Computed values

GFN1-xTB (tight binding) predicts that Ti2CN (P3m1) has a relative energy taking the P-3m1 atomic ordering with 33% unlike-species pairs as zero of -2.429 meV/atom.